Calculated properties

According to a dielectric-dependent hybrid + spin-orbit coupling, NaNbO₃/La₀.₅Bi₀.₅Al₀.₅Lu₀.₅O₃, (001) orientation, at the in-plane lattice constant of NaNbO₃ has a VBO (first layer − the second layer) of -0.890 eV, a calculated band gap of the first layer of 3.531 eV and a calculated band gap of the second layer of 3.629 eV.